Simulation summary

Q: What does r²SCAN+rVV10 give for a-SiC0.282 (ρ = 2.225 g/cm³) (remark: a learned potential made the glass)?
A: The elastic modulus is 120.860 GPa, the mean bond distance is 2.192 Å, the ΔE_f is 0.307 eV/atom and the pressure (p) is -5.416 GPa.